Within r2SCAN, orthorhombic Pd3Cd2In (Cmmm, orthorhombic) is found to have a field gradient Vzz (Cd) of -0.61 ×10²¹ V/m², a field gradient's asymmetry (Cd) of 0.82, a field gradient Vzz (In) of -1.98 ×10²¹ V/m², a field gradient's asymmetry (In) of 0.20, a quadrupole coupling size (In) of 36.9 MHz and a highest NQR line (In) of 6.13 MHz.